compound  space group  method  unit-cell volume (56 atoms) [Å³]
gold indium sulfide (AuIn5S8)  F-43m, no. 216  DFT-PBEsol  1258